monoclinic HfO2 (P21/c), Ba on Hf's site next to Mg on Hf's site by DFT (r2SCAN) (remark: the host may rearrange around Ba_Hf–Mg_Hf(-2); the host may rearrange around Ba_Hf(0)) -> binding energy (positive if they attract) (Ba_Hf(0) + Mg_Hf(-2) → Ba_Hf–Mg_Hf(-2)) 1.81 eV
2H-AgAlO<sub>2</sub> by DFT (PBEsol) -> density 6.32 g/cm³, energy above competing phases -53 meV/atom